Within r²SCAN, Zn₂PdTi₃ (No. 99) is found to have a ρλ along the worst axis of 111 ×10⁻¹⁶ Ω m² and a spin polarization P of the electric current of -19 %. Within r2SCAN+D3(BJ), N (C2/c) (at 4 GPa) is found to have a volume of 14.2 Å³/atom. Zinc-site vanadium in kesterite ZnAg₂GeS₄ (No. 82) was studied in r2SCAN with HSE06 band edges, where its zero-phonon line for hole capture in charge state 0 equals 1.49 eV, its Franck–Condon relaxation energy on hole trapping by the 0 charge state equals 0.30 eV, its mean energy of the phonons coupled to hole capture by a centre of charge 0 equals 29 meV, its S (Huang–Rhys, lower bound) for h⁺ capture at q = 0 equals 10.1, its classical energy barrier for hole capture by multiphonon emission at charge 0 equals 1.22 eV and its peak photon energy emitted if hole capture by the 0 charge state is radiative equals 1.20 eV. Within PET-OMAD-S (machine-learned potential), ScRbO₂ (No. 194) (uniaxial strain ∥ [11̄00]: +2%, transverse dimensions constant) is found to have a strain-induced change in total energy of 3.694 meV/atom and a stress along the uniaxial loading direction (positive for tension) of 4.027 GPa. Within LDA, Al₃Pd₂Sc₃Si (No. 189) is found to have a formation enthalpy of -0.77 eV/atom. Within r2SCAN + spin-orbit coupling, electrons in the conduction band of Cu₂La₂O₂TeSe (No. 99) is found to have a Seebeck coefficient at room temperature and a carrier concentration of 1e+18 cm⁻³ of -452 μV K⁻¹, a Seebeck coefficient at room temperature and a carrier concentration of 1e+19 cm⁻³ of -259 μV K⁻¹, a Seebeck coefficient at room temperature and a carrier concentration of 1e+20 cm⁻³ of -98 μV K⁻¹ and a Seebeck coefficient at room temperature and a carrier concentration of 1e+21 cm⁻³ of -45 μV K⁻¹. CuMo₃Ti₄ (No. 47) was studied in r²SCAN, where its second-order elastic constant C11 equals 254 GPa, its second-order elastic constant C12 equals 125 GPa, its second-order elastic constant C13 equals 134 GPa, its second-order elastic constant C22 equals 218 GPa, its second-order elastic constant C23 equals 140 GPa and its second-order elastic constant C33 equals 248 GPa. Within r2SCAN+U, MoP₂O₇ (No. 14) is found to have an energy above the hull (EAH) of 0.0 meV/atom and a calculated density of 3.30 g cm⁻³. Within r²SCAN, Zr12In3Ga (P4/mmm) is found to have a shear modulus of elasticity of 55.1 GPa, a modulus of elasticity of 140 GPa, a Poisson's ratio (μ) of 0.27, a calculated density of 7.18 g cm⁻³, a bulk modulus (K) of 101 GPa and a universal anisotropy index A^U of 0.74. Within r2SCAN+rVV10, ZrSI (No. 63) is found to have an energy of exfoliation of 16.6 meV/Å^2. Within HSE06 + spin-orbit coupling, hole carriers in tetragonal AlNaH₄ is found to have a Seebeck coefficient at 900 K and a carrier concentration of 1e+18 cm⁻³ of 851 μV K⁻¹, a Seebeck coefficient at 900 K and a carrier concentration of 1e+19 cm⁻³ of 653 μV K⁻¹, a Seebeck coefficient at 900 K and a carrier concentration of 1e+20 cm⁻³ of 454 μV K⁻¹ and a Seebeck coefficient at 900 K and a carrier concentration of 1e+21 cm⁻³ of 256 μV K⁻¹. Within r2SCAN+rVV10, Rb₂CsGe₂I₇ (No. 12) is found to have a 5p-projected electron count per Cs site in the occupied bands of 6.0, a Cs 5p-band center vs. VBM (occupied states) of -8.45 eV, a 4p-projected electron count per Rb site in the occupied bands of 6.0, a Rb 4p-band center vs. VBM (occupied states) of -11.23 eV, a 4s-projected electron count per Ge site in the occupied bands of 1.9 and a Ge 4s-band center vs. VBM (occupied states) of -7.17 eV. Within r²SCAN, Sn₃InPt₂Ca₂ (No. 8) is found to have a g(EF) of 0.33 per eV per atom. Within r²SCAN, a (101)-oriented GaPdYb surface (No. 62) (outermost layer PdGa, subsurface Ga) is found to have a specific surface energy of 1.18 J/m2. Within r²SCAN, PtAs2 (Pa-3) is found to have a one-dimensional r.m.s. amplitude of vibration of platinum atoms at 298 K of 0.053 Å and a one-dimensional r.m.s. amplitude of vibration of arsenic atoms at 298 K of 0.059 Å. ordered Hf₀.₅Ti₀.₅Se₂ (No. 10) (at 2 GPa) was studied in r2SCAN+D3(BJ), where its DOS within ~0.2 eV of EF equals 0.128 states/eV per atom.